Simulation summary

formula	symmetry	system	functional	remark	result
Ag₂F₇ScZn	Imm2, No. 44	hole carriers	r2SCAN + SOC	The holes are so heavy that they may hop rather than move in bands, which the calculation assumes	Seebeck coefficient at 300 K (doping 1e+18 per cm³) 787 μV/K; Seebeck coefficient at 300 K (doping 1e+19 per cm³) 588 μV/K; Seebeck coefficient at 300 K (doping 1e+20 per cm³) 390 μV/K; Seebeck coefficient at 300 K (doping 1e+21 per cm³) 192 μV/K
BaGeIn₂Pt	I4mm, No. 107	-	DFT (r2SCAN)	-	permittivity at 633 nm (ε1) 1.2; permittivity at 633 nm (ε2) 22
BeGe₂N₄Zn	I4̄, No. 82	at 300 K	DFT (r2SCAN)	-	median free path (heat carriers) 200 nm; median speed (heat carriers) 4.2 km/s; median lifetime (heat carriers) 42 ps
NaPdPS4	I4/mcm	-	DFT (r2SCAN)	-	strongest infrared line 581 cm-1; strongest infrared line's intensity 879 km/mol; total infrared intensity 1910 km/mol; highest polar longitudinal frequency 612 cm-1
AgC₂N₂H₄S	P1̄, No. 2	-	r2SCAN and r2SCAN+rVV10	-	electronic permittivity 3.51; ionic permittivity 2.32; refractive index 1.87; birefringence 0.317; reflectance below the gap 0.093; electronic polarisability 12.5 Å³ per formula unit
wurtzite MgSe	P6₃mc, No. 186	-	r2SCAN+rVV10 and r2SCAN	-	electron Frohlich coupling 0.711; electron polaron binding 31 meV; electron polaron mass 0.24 m_e; hole Frohlich coupling 1.68; hole polaron binding 74 meV; hole polaron mass 1.7 m_e
SiV	Fm3̄m, No. 225	-	DFT (r2SCAN)	-	volume 14.4 Å³ per atom
Al₃Cu₃NbTa	P4mm, No. 99	+3% biaxial strain in the (001) plane	PET-OMAD-S (machine-learned potential)	-	lowest optical phonon at the zone centre (negative if imaginary) 101.1 cm⁻¹
Ga₄Ge₃PdSr₂	P4̄m2, No. 115	-	DFT (r2SCAN)	-	absorption of a small sphere in water (400 to 700 nm) 14 μm²/μm³; absorption of a small sphere in water (700 to 1350 nm) 4.7 μm²/μm³
Au₅BiMg	P4/mmm, No. 123	-	DFT (r2SCAN)	-	absorption of a small sphere in water (400 to 700 nm) 19 μm²/μm³; absorption of a small sphere in water (700 to 1350 nm) 2.3 μm²/μm³
B₅BaNaO₉	P2₁/c, No. 14	-	r2SCAN + SOC	-	valence spin splitting 0.00 meV; valence spin splitting coefficient α 0.00 eV Å; conduction spin splitting 0.00 meV; conduction spin splitting coefficient α 0.00 eV Å
BaWO₄ (001) on top of MoSe₂ (0001)	-	-	r2SCAN+rVV10	-	work of separation 0.298 J/m²; shortest distance across 3.12 Å; interface dipole -0.0172 eV
Cu₂Hf	P6/mmm, No. 191	+2.25% biaxial strain in the (0001) plane, other dimensions held	SG4	without LO-TO splitting	top optical phonon 218 cm⁻¹
B₃TaV	Cmcm, No. 63	-	DFT (r2SCAN)	-	mean Bader basin volume (Ta) 10.9 Å³; mean Bader basin volume (V) 9.2 Å³; mean Bader basin volume (B) 8.5 Å³
AgAu₅Sb	P4/mmm, No. 123	point defect Vac_Au⁰ (10-fold site), 28-atom cell	DFT-LDA	-	density of states within about 0.4 eV of the Fermi level 0.358 states/eV per atom
Sr2TeS	R-3m	-	r2SCAN+rVV10	-	elastic constant (C11) 78.9 GPa; elastic constant (C12) 23.0 GPa; elastic constant (C13) 30.1 GPa; elastic constant (C33) 72.1 GPa; elastic constant (C44) 37.3 GPa; elastic constant (C14) 10.2 GPa
BaCdGaNaS₄	I4̄, No. 82	-	DFT (r2SCAN)	-	electronic permittivity 4.79; lowest optical vibration at Γ 68 cm⁻¹; highest vibration at Γ, with the longitudinal shift 377 cm⁻¹; mean frequency of the polar vibrations 130 cm⁻¹
antifluorite CMg₂	-	-	vdW-DF-cx	-	lowest optical phonon at the zone centre (negative if imaginary) 361.4 cm⁻¹
ordered ZnSn₀.₇₅Ge₀.₂₅N₂	P1, No. 1	-	DFT (r2SCAN)	-	volume 12.9 Å³ per atom
SbAt3	R-3	sheet, 2 layers	optB88-vdW	-	cleavage energy 0.26 J/m²
ordered MnI₂.₅Br₀.₅	Pm, No. 6	-	hybrid DFT (HSE06)	-	sizes of the largest moments within atomic spheres (Mn) 4.44 μB; sizes of the largest moments within atomic spheres (I) 0.36 μB
HfReSe3Te	P3m1	-	DFT-LDA	-	volume 22.1 Å³ per atom
SrMnTeO6	P312	-	r2SCAN+U	-	mean electron mass 8.00 electron masses
N₃PSi	P2₁, No. 4	-	DFT (r2SCAN)	signs depend on the cell's orientation	Pockels coefficient (r22) -1.00 pm/V; Pockels coefficient (r43) 0.59 pm/V; Pockels coefficient (r32) 0.58 pm/V; Pockels coefficient (r12) 0.48 pm/V; Pockels coefficient (r61) 0.35 pm/V; Pockels coefficient (r41) -0.09 pm/V